Computed values

With r2SCAN+rVV10, we obtain for Cu4O4SSe (space group P213) a volume of the conventional unit cell (40 atoms) of 565.2 Å³ and a volume per atom of 14.13 Å³.

Calculations on GaIn2BN4 (space group Pm) with PET-OMat-S (machine-learned potential) yield a unit cell volume (8 atoms) of 98.86 Å³.

With GGA-PBEsol, we obtain for MoSi4W (space group C2/m) a cell volume V of 160.4 Å³ and a number of formula units Z of 2.

With rev-vdW-DF2, we obtain for CaC2-type lanthanum dicarbide a unit cell volume of 100.8 Å³, a number of formula units Z of 2 and a volume per atom of 16.80 Å³.

With optB88-vdW, we obtain for CsCl-type MgRh (space group Pm-3m) a unit cell volume (Z = 1) of 30.65 Å³ and a volume per atom of 15.32 Å³.

With r2SCAN+rVV10, we obtain for Cu2InLiS4 (space group I-4) a volume of the conventional unit cell (16 atoms) of 312.8 Å³ and a volume per atom of 19.55 Å³.

With DFT-LDA, we obtain for CdS4TeZn4 (space group R3m) a conventional cell volume (hexagonal axes) of 642.8 Å³ and a number of atoms in the cell of 30.

Calculations on IrLiSiZr (space group F-43m) with r²SCAN yield a volume of the conventional unit cell of 236.9 Å³ and a number of formula units Z of 4.

With DFT-LDA, we obtain for zinc-blende GeSi (space group F-43m) a cell volume of 167.5 Å³ and a number of formula units Z of 4.

Calculations on HfS4Se2Zr2 (space group P-3m1) with DFT-LDA yield a unit cell volume of 196.5 Å³ and a number of formula units Z of 1.

Calculations on AsIn3P2 (space group Imm2) with PET-MAD-S 1.6+D3(BJ) (machine-learned potential) yield a unit cell volume of 314.5 Å³ and a number of atoms in the cell of 12.

Calculations on AsSbSnZn (space group R3m) with PET-OMat-S (machine-learned potential) yield a unit cell volume (hexagonal axes, Z = 3) of 353.0 Å³ and a volume per atom of 29.42 Å³.

Calculations on In3NP2 (space group P3m1) with GGA-PBEsol yield a cell volume V of 131.4 Å³ and a number of atoms in the cell of 6.

Calculations on IKO6Sr2 (space group R-3) with GGA-PBEsol yield a cell volume V (hexagonal axes) of 460.9 Å³, a number of atoms in the cell of 30 and a volume per atom of 15.36 Å³.

Calculations on CaCu2SSe (space group C2/m) with r²SCAN yield a unit cell volume of 365.6 Å³ and a number of atoms in the cell of 20.

With GFN1-xTB (tight binding), we obtain for Ge3Si (space group P3m1) a unit cell volume of 94.89 Å³, a number of formula units Z of 1 and a volume per atom of 23.72 Å³.